Calculated properties

| formula | symmetry | functional | remark | result |
|---|---|---|---|---|
| Pd$_3$Ni$_5$ | Pm | AM05 | another spin order may be lower | net magnetic moment 4.36 μB/formula unit |
| KNbO3 | P63/mmc | r²SCAN | - | net magnetic moment 0.00 μB per formula unit |
| Mn$_2$Bi$_3$ | R$\bar{3}$c | GGA-PBEsol | - | net moment m per formula unit 5.90 μ_B |
| Zn₂RhCoHf₈ | I4/mmm, no. 139 | GAM | another spin order may be lower | magnetic moment 0.74 μB/formula unit |
| K$_3$Sc$_2$V$_3$O$_{12}$ | P2$_1$3 | r²SCAN | - | total spin moment 0.00 μB/formula unit |
| TiCrAs | I4/mmm | r²SCAN | - | total magnetic moment per formula unit 0.00 μB |
| VNi2Sb2 | I-42d | r2SCAN+rVV10 | - | magnetic moment 0.00 μB per formula unit |
| LuOF | P21/c | r²SCAN | - | magnetic moment 0.00 μB per formula unit |
| KScS2 | R-3m | r2SCAN+rVV10 | - | magnetic moment 0.00 μB per formula unit |
| HfTiTa$_2$O$_8$ | C222 | vdW-DF-cx | another spin order may be lower | total spin moment 1.25 μB per formula unit |
| Sr18Ni13O42 | P1 | r2SCAN+U | the magnetic order is undecided | total spin moment 4.00 μB/formula unit |
| HfTaNi$_2$Al$_2$ | Cmc2$_1$ | r²SCAN | - | net magnetic moment 1.38 μB/formula unit |
| Mo$_3$NiPt$_2$ | Cmmm | r²SCAN | - | magnetic moment 0.54 μB/formula unit |
| Bi$_2$CoSnO$_6$ | C2/c | r2SCAN+U+rVV10 | - | total spin moment per formula unit 0.00 μB |
| KNb$_3$O$_8$ | Cmmm | r²SCAN | - | magnetic moment 0.00 μB/formula unit |
| ZrCo$_2$As$_2$ | I4/mmm | GGA-PBEsol | another spin order may be lower | net moment m per formula unit 1.13 μ_B |
| Co$_4$Pd$_3$Ni | Amm2 | GGA-PBE | another spin order may be lower | total magnetic moment 8.74 μB per formula unit |
| Cs$_2$FeCrS$_4$ | C2 | r²SCAN | the magnetic order is undecided | magnetic moment 0.00 μB/formula unit |
| VFe$_2$ | Immm | WC | doubtful; another spin order may be lower | magnetic moment per formula unit 3.26 μB |
| Mg$_2$Cd$_2$Te$_3$Se | P$\bar{4}$m2 | r²SCAN | - | total magnetic moment 0.00 μB per formula unit |
| Mg$_2$In$_2$Te$_5$ | C2 | r2SCAN+rVV10 | - | total spin moment 0.00 μB per formula unit |
| Co$_3$CrI$_8$ | C2/c | r2SCAN+U+rVV10 | - | total spin moment 0.00 μB per formula unit |
| Li$_2$TcF$_7$ | C2/c | r²SCAN | - | total magnetic moment 0.00 μB/formula unit |
| CaMgTe$_2$ | Pna2$_1$ | GGA-PBE | - | magnetic moment per formula unit 0.00 μB |